{"compound": "sphene (calcium titanosilicate)", "space_group": "C2/c", "method": "DFT-r2SCAN", "electric field gradient (EFG) Vzz at calcium nuclei [×10²¹ V/m²]": 5.28, "η of the EFG at Ca": 0.55, "Ca NQCC (absolute value) [MHz]": 5.21, "highest NQR transition frequency for Ca [MHz]": 1.08, "electric field gradient (EFG) Vzz at titanium nuclei [×10²¹ V/m²]": -8.92, "η of the EFG at Ti": 0.33}
{"compound": "hexagonal Sn2Zn3PtRh", "space_group": "P6_3/mmc", "method": "DFT-r2SCAN", "electric field gradient (EFG) Vzz at rhodium nuclei [×10²¹ V/m²]": -3.19, "η of the EFG at Rh": 0.00, "electric field gradient (EFG) Vzz at tin nuclei [×10²¹ V/m²]": -7.56, "η of the EFG at Sn": 0.00}
{"compound": "LaPt7Sb2P2", "space_group": "I4/mmm", "method": "DFT-r2SCAN", "electric field gradient (EFG) Vzz at lanthanum nuclei [×10²¹ V/m²]": -11.2, "η of the EFG at La": 0.00, "La NQCC (absolute value) [MHz]": 55.6, "highest NQR transition frequency for La [MHz]": 11.9, "electric field gradient (EFG) Vzz at antimony nuclei [×10²¹ V/m²]": -18.0, "η of the EFG at Sb": 0.00}
{"compound": "tetragonal Nb2TeSe8", "space_group": "I422", "method": "r2SCAN+rVV10", "electric field gradient (EFG) Vzz at tellurium nuclei [×10²¹ V/m²]": 54.4, "η of the EFG at Te": 0.00}
{"compound": "BaMgGaGe2", "space_group": "I-4m2", "method": "DFT-r2SCAN", "electric field gradient (EFG) Vzz at germanium nuclei [×10²¹ V/m²]": -15.1, "η of the EFG at Ge": 0.38, "Ge NQCC (absolute value) [MHz]": 71.5, "highest NQR transition frequency for Ge [MHz]": 11.8}
{"compound": "orthorhombic OsUCd2O8", "space_group": "Cmmm", "method": "DFT-r2SCAN", "electric field gradient (EFG) Vzz at cadmium nuclei [×10²¹ V/m²]": -6.96, "η of the EFG at Cd": 0.51}
{"compound": "rhombohedral Al4GaAg2", "space_group": "R-3m", "method": "DFT-r2SCAN", "electric field gradient (EFG) Vzz at silver nuclei [×10²¹ V/m²]": -2.12, "η of the EFG at Ag": 0.00, "electric field gradient (EFG) Vzz at gallium nuclei [×10²¹ V/m²]": -6.48, "η of the EFG at Ga": 0.00, "Ga NQCC (absolute value) [MHz]": 26.8, "highest NQR transition frequency for Ga [MHz]": 13.4}
{"compound": "monoclinic MoNbCa2O6", "space_group": "C2/m", "method": "r2SCAN+U", "electric field gradient (EFG) Vzz at calcium nuclei [×10²¹ V/m²]": -2.80, "η of the EFG at Ca": 0.50, "Ca NQCC (absolute value) [MHz]": 2.76, "highest NQR transition frequency for Ca [MHz]": 0.576, "electric field gradient (EFG) Vzz at niobium nuclei [×10²¹ V/m²]": -1.40, "η of the EFG at Nb": 0.29}
{"compound": "monoclinic Co2TlRbBr6", "space_group": "C2/c", "method": "r2SCAN+U+rVV10", "electric field gradient (EFG) Vzz at cobalt nuclei [×10²¹ V/m²]": 1.17, "η of the EFG at Co": 0.54, "Co NQCC (absolute value) [MHz]": 11.8, "highest NQR transition frequency for Co [MHz]": 2.46}
{"compound": "YHf3", "space_group": "P63/mmc", "method": "DFT-r2SCAN", "electric field gradient (EFG) Vzz at yttrium nuclei [×10²¹ V/m²]": 6.89, "η of the EFG at Y": 0.00, "electric field gradient (EFG) Vzz at hafnium nuclei [×10²¹ V/m²]": 10.5, "η of the EFG at Hf": 0.29, "Hf NQCC (absolute value) [MHz]": 855, "highest NQR transition frequency for Hf [MHz]": 182}
{"compound": "orthorhombic PrKF4", "space_group": "Pnma", "method": "DFT-r2SCAN", "electric field gradient (EFG) Vzz at potassium nuclei [×10²¹ V/m²]": 1.35, "η of the EFG at K": 0.82, "K NQCC (absolute value) [MHz]": 1.97, "highest NQR transition frequency for K [MHz]": 1.09}
{"compound": "tetragonal Cu2LaGe2", "space_group": "P4/nmm", "method": "DFT-r2SCAN", "electric field gradient (EFG) Vzz at lanthanum nuclei [×10²¹ V/m²]": 4.14, "η of the EFG at La": 0.00, "La NQCC (absolute value) [MHz]": 20.6, "highest NQR transition frequency for La [MHz]": 4.42}
{"compound": "monoclinic Pu2ScCaO8", "space_group": "P2", "method": "r2SCAN+U", "electric field gradient (EFG) Vzz at calcium nuclei [×10²¹ V/m²]": 3.50, "η of the EFG at Ca": 0.47, "Ca NQCC (absolute value) [MHz]": 3.46, "highest NQR transition frequency for Ca [MHz]": 0.723, "electric field gradient (EFG) Vzz at scandium nuclei [×10²¹ V/m²]": 1.79, "η of the EFG at Sc": 0.48}
{"compound": "orthorhombic Ac2CN3Cl", "space_group": "Cmmm", "method": "DFT-r2SCAN", "electric field gradient (EFG) Vzz at carbon nuclei [×10²¹ V/m²]": -3.99, "η of the EFG at C": 0.06, "electric field gradient (EFG) Vzz at chlorine nuclei [×10²¹ V/m²]": 1.79, "η of the EFG at Cl": 0.23, "Cl NQCC (absolute value) [MHz]": 3.54, "highest NQR transition frequency for Cl [MHz]": 1.79}
{"compound": "triclinic WBaTl2F8", "space_group": "P-1", "method": "r2SCAN+U", "electric field gradient (EFG) Vzz at thallium nuclei [×10²¹ V/m²]": 14.0, "η of the EFG at Tl": 0.30, "electric field gradient (EFG) Vzz at barium nuclei [×10²¹ V/m²]": -10.6, "η of the EFG at Ba": 0.85, "Ba NQCC (absolute value) [MHz]": 60.7, "highest NQR transition frequency for Ba [MHz]": 33.8}
{"compound": "tetragonal RbNiC2N2Cl", "space_group": "I4/mmm", "method": "DFT-r2SCAN", "electric field gradient (EFG) Vzz at nitrogen nuclei [×10²¹ V/m²]": -5.79, "η of the EFG at N": 0.17, "N NQCC (absolute value) [MHz]": 2.86, "highest NQR transition frequency for N [MHz]": 2.27, "electric field gradient (EFG) Vzz at chlorine nuclei [×10²¹ V/m²]": 8.09, "η of the EFG at Cl": 0.00}
{"compound": "Ce5Th3N8", "space_group": "R-3m", "method": "DFT-r2SCAN", "electric field gradient (EFG) Vzz at thorium nuclei [×10²¹ V/m²]": 5.45, "η of the EFG at Th": 0.55, "Th NQCC (absolute value) [MHz]": 410, "highest NQR transition frequency for Th [MHz]": 117}
{"compound": "hexagonal PdMo4Zr9", "space_group": "P6_3/mmc", "method": "DFT-r2SCAN", "electric field gradient (EFG) Vzz at palladium nuclei [×10²¹ V/m²]": 14.8, "η of the EFG at Pd": 0.00, "Pd NQCC (absolute value) [MHz]": 236, "highest NQR transition frequency for Pd [MHz]": 70.9}
{"compound": "AgPdSnSe4", "space_group": "Imma", "method": "DFT-r2SCAN", "electric field gradient (EFG) Vzz at silver nuclei [×10²¹ V/m²]": -2.56, "η of the EFG at Ag": 0.86, "electric field gradient (EFG) Vzz at tin nuclei [×10²¹ V/m²]": -6.16, "η of the EFG at Sn": 0.07}
{"compound": "orthorhombic IrTi3N", "space_group": "Cmcm", "method": "DFT-r2SCAN", "electric field gradient (EFG) Vzz at nitrogen nuclei [×10²¹ V/m²]": -0.40, "η of the EFG at N": 0.75, "N NQCC (absolute value) [MHz]": 0.200, "highest NQR transition frequency for N [MHz]": 0.188}
{"compound": "Eu2PdZn", "space_group": "Pmc21", "method": "DFT-r2SCAN", "electric field gradient (EFG) Vzz at palladium nuclei [×10²¹ V/m²]": 5.83, "η of the EFG at Pd": 0.83, "Pd NQCC (absolute value) [MHz]": 93.0, "highest NQR transition frequency for Pd [MHz]": 25.3, "electric field gradient (EFG) Vzz at zinc nuclei [×10²¹ V/m²]": 4.48, "η of the EFG at Zn": 0.76}
{"compound": "monoclinic C8H13N2O5P", "space_group": "Pc", "method": "r2SCAN+rVV10", "electric field gradient (EFG) Vzz at phosphorus nuclei [×10²¹ V/m²]": 3.31, "η of the EFG at P": 0.53}
{"compound": "tetragonal Be2RaP2", "space_group": "I4/mmm", "method": "DFT-r2SCAN", "electric field gradient (EFG) Vzz at phosphorus nuclei [×10²¹ V/m²]": -0.95, "η of the EFG at P": 0.00}
{"compound": "Rb2ScPuS4", "space_group": "P2/m", "method": "r2SCAN+rVV10", "electric field gradient (EFG) Vzz at scandium nuclei [×10²¹ V/m²]": 1.01, "η of the EFG at Sc": 0.55, "Sc NQCC (absolute value) [MHz]": 5.39, "highest NQR transition frequency for Sc [MHz]": 1.12}
{"compound": "tetragonal VNbAlO6", "space_group": "P4_2nm", "method": "r2SCAN+U", "electric field gradient (EFG) Vzz at aluminum nuclei [×10²¹ V/m²]": 0.41, "η of the EFG at Al": 0.11, "Al NQCC (absolute value) [MHz]": 1.46, "highest NQR transition frequency for Al [MHz]": 0.436, "electric field gradient (EFG) Vzz at niobium nuclei [×10²¹ V/m²]": 5.62, "η of the EFG at Nb": 0.15}
{"compound": "rhombohedral Tl2SrPo2", "space_group": "R-3m", "method": "r2SCAN+rVV10", "electric field gradient (EFG) Vzz at polonium nuclei [×10²¹ V/m²]": -7.60, "η of the EFG at Po": 0.00}
{"compound": "orthorhombic GaZn2AuSr", "space_group": "Imm2", "method": "DFT-r2SCAN", "electric field gradient (EFG) Vzz at strontium nuclei [×10²¹ V/m²]": 0.38, "Sr NQCC (absolute value) [MHz]": 2.77, "highest NQR transition frequency for Sr [MHz]": 0.462, "electric field gradient (EFG) Vzz at gallium nuclei [×10²¹ V/m²]": 1.65, "η of the EFG at Ga": 0.33}
{"compound": "Cr2NiIr", "space_group": "P4/mmm", "method": "DFT-r2SCAN", "electric field gradient (EFG) Vzz at chromium nuclei [×10²¹ V/m²]": 1.57, "Cr NQCC (absolute value) [MHz]": 5.70, "highest NQR transition frequency for Cr [MHz]": 2.86, "electric field gradient (EFG) Vzz at nickel nuclei [×10²¹ V/m²]": 0.25, "η of the EFG at Ni": 0.00}
{"compound": "Tl5ICl8", "space_group": "I-4", "method": "r2SCAN+rVV10", "electric field gradient (EFG) Vzz at iodine nuclei [×10²¹ V/m²]": -177, "η of the EFG at I": 0.00, "I NQCC (absolute value) [MHz]": 2937, "highest NQR transition frequency for I [MHz]": 881}
{"compound": "monoclinic Rb2GeCl2F4", "space_group": "C2/m", "method": "DFT-r2SCAN", "electric field gradient (EFG) Vzz at rubidium nuclei [×10²¹ V/m²]": -3.71, "η of the EFG at Rb": 0.43, "Rb NQCC (absolute value) [MHz]": 12.0, "highest NQR transition frequency for Rb [MHz]": 6.17, "electric field gradient (EFG) Vzz at germanium nuclei [×10²¹ V/m²]": 6.97, "η of the EFG at Ge": 0.17}
{"compound": "monoclinic Nb5C2", "space_group": "C2/c", "method": "DFT-r2SCAN", "electric field gradient (EFG) Vzz at carbon nuclei [×10²¹ V/m²]": 0.37, "η of the EFG at C": 0.91}
{"compound": "monoclinic Sn6SbAs2Te3", "space_group": "C2/m", "method": "r2SCAN+rVV10", "electric field gradient (EFG) Vzz at arsenic nuclei [×10²¹ V/m²]": 0.44, "η of the EFG at As": 0.34, "As NQCC (absolute value) [MHz]": 3.33, "highest NQR transition frequency for As [MHz]": 1.70}